FeCoSe₃ (Pmn2₁, No. 31) was studied in r²SCAN+rVV10, where its net magnetic moment equals 1.06 μB/formula unit.
Within r2SCAN, Ga₇Au₄Y₃ (Immm, No. 71) is found to have a net magnetic moment of 0.00 μB/formula unit.
YOBr (P4/nmm) was studied in r²SCAN+D4, where its net magnetic moment equals 0.00 μB/formula unit.
Bi₂MnTiBaO (Pmmm, No. 47) was studied in PBEsol (remark: doubtful: it relaxed to a cell whose proportions differ from the given one's by over 8%; another spin order may be lower), where its net magnetic moment equals 3.13 μB/formula unit.
Within r2SCAN, Ga₂Ca₃ (P4₂/mnm, No. 136) (remark: the magnetic order is undecided) is found to have a net magnetic moment of 0.63 μB/formula unit.
Within r²SCAN+rVV10, Sc₂Se₂S (R3̄m, No. 166) is found to have a net magnetic moment of 0.00 μB/formula unit.
SrPb2Cd2S3F4 (P-4m2) was studied in r2SCAN, where its net magnetic moment equals 0.00 μB/formula unit.
Mo₂BaO₄ (Imma, No. 74) was studied in r2SCAN, where its net magnetic moment equals 0.00 μB/formula unit.
Ni₂PdCoFe₆ (P4mm, No. 99) was studied in PBEsol (remark: another spin order may be lower), where its net magnetic moment equals 18.92 μB/formula unit.
Pd₄CrTi (C2/m, No. 12) was studied in AM05 (remark: not the ground state), where its net magnetic moment equals 2.47 μB/formula unit.
Within r2SCAN, Cd₁₄Pd₃La₂ (R3̄m, No. 166) is found to have a net magnetic moment of 0.00 μB/formula unit.
2H-BaNiO3 (P63/mmc) was studied in r2SCAN, where its net magnetic moment equals 0.00 μB/formula unit.
RuMn₃Y₂Si₄ (C222, No. 21) was studied in HISS (remark: another spin order may be lower), where its net magnetic moment equals 12.50 μB/formula unit.
Within r2SCAN, V₃ScMgO₈ (Cc, No. 9) (remark: another spin order may be lower) is found to have a net magnetic moment of 4.00 μB/formula unit.
HfZrSe6 (Pm) was studied in HSE06+D3, where its net magnetic moment equals 0.00 μB/formula unit.
Within PBE+U, Ga₂Zn₂Mn₂O₇ (P6₃/mmc, No. 194) (remark: another spin order may be lower) is found to have a net magnetic moment of 9.98 μB/formula unit.